First-principles data

formula; symmetry; method; remark; result
Pb5Sn3S8; Pmm2; PET-OMat-S (machine-learned potential); -; "unit-cell volume (16 atoms) 421.0 Å³; volume per atom 26.31 Å³"
ziesite (copper divanadate); -; r2SCAN; -; "unit cell volume 584.8 Å³; number of formula units Z 4; volume per atom 13.29 Å³"
CaFeNiSi2; I-4m2; r²SCAN+rVV10; -; unit cell volume (Z = 2) 148.4 Å³
MnAl6; Cmcm; r2SCAN; -; "unit cell volume (28 atoms) 425.0 Å³; volume per atom 15.18 Å³"
ilmenite-type CaPbO3; R-3; PBE0; -; "unit cell volume (hexagonal axes, Z = 6) 430.1 Å³; volume per atom 14.34 Å³"
HgCd2S2Se; P3m1; CHGNet 0.3.0 (machine-learned potential); -; "cell volume 165.8 Å³; number of formula units Z 1; volume per atom 27.64 Å³"
CrAu2; I4/mmm; HSE06; -; volume of the conventional unit cell (Z = 2) 103.6 Å³
CoTi; Pm-3m; PBEsol; -; "unit cell volume (2 atoms) 25.31 Å³; volume per atom 12.66 Å³"
Mn2FeSn3; Cmmm; PBEsol; -; "unit cell volume (12 atoms) 210.8 Å³; volume per atom 17.57 Å³"
yttrium(III) fluoride; Pm-3m; r²SCAN+SOC; -; unit cell volume (4 atoms) 82.34 Å³
Hf3Ti2S4Se6; Cm; r²SCAN+D3(BJ); -; "unit-cell volume 684.8 Å³; number of formula units Z 2; volume per atom 22.83 Å³"
Mg4Zn3O7; Cm; SevenNet-l3i5 (machine-learned potential); -; "unit cell volume 276.6 Å³; number of atoms in the cell 28; volume per atom 9.879 Å³"
InGa3Te2S2; P3m1; LDA; -; "volume of the conventional unit cell 203.9 Å³; number of formula units Z 1"
CaC2-type barium dioxide; -; PET-OMat-S (machine-learned potential); -; "cell volume (Z = 2) 103.6 Å³; volume per atom 17.27 Å³"
SnNiTe2; R-3m; PBEsol; -; volume of the unit cell (hexagonal axes, 12 atoms) 278.4 Å³
InGaSe2; R-3m; PET-OMAD-S (machine-learned potential); -; "cell volume V (hexagonal axes) 270.1 Å³; number of formula units Z 3"
In6WO12; R-3; PBEsol; -; "unit cell volume (hexagonal axes) 704.6 Å³; number of atoms in the cell 57"
In4GaSb5; I-4; r²SCAN0; -; "unit cell volume (20 atoms) 661.0 Å³; volume per atom 33.05 Å³"
wurtzite SiGe; P6_3mc; r2SCAN; -; "conventional cell volume (4 atoms) 85.13 Å³; volume per atom 21.28 Å³"
Al2GaP2As; Imm2; r2SCAN; -; "unit cell volume 254.2 Å³; number of atoms in the cell 12"
Ge3SnTe4; I-42m; r2SCAN; doubtful: it relaxed to a cell whose proportions differ from the given one's by over 8%; unit-cell volume (16 atoms) 510.0 Å³
Sr3Mg2Al7; R-3m; r2SCAN; -; volume of the unit cell (hexagonal axes, 36 atoms) 830.2 Å³
SrSnGe; P-3m1; r²SCAN+rVV10; -; unit cell volume (6 atoms) 172.6 Å³
chalcopyrite cadmium tin diarsenide; -; HSE06; -; unit-cell volume (16 atoms) 452.5 Å³
Sc2Se; I4/mmm; HSE06; -; volume of the unit cell (Z = 4) 231.9 Å³
PbOs2O2Cl6; Immm; r²SCAN+rVV10; -; unit cell volume (22 atoms) 444.6 Å³
Tl4Cu3CdF12; Im-3; r2SCAN; -; "unit cell volume 593.2 Å³; number of formula units Z 2"
In2SnS5; P-1; r²SCAN+rVV10; -; "volume of the unit cell 741.1 Å³; number of formula units Z 4"
Nb3Sb2; R-3m; PBEsol; -; unit cell volume (hexagonal axes, Z = 6) 624.9 Å³
YZr2N3; I4/mmm; SevenNet-l3i5 (machine-learned potential); -; unit cell volume (Z = 2) 156.5 Å³
Ni3O8; R-3; PBEsol; -; "volume of the unit cell (hexagonal axes, 33 atoms) 295.7 Å³; volume per atom 8.960 Å³"
Mn2CoGe; F-43m; HISS; doubtful: the run may have ended in a false, metastable or unconverged electronic or spin state; unit cell volume (16 atoms) 214.8 Å³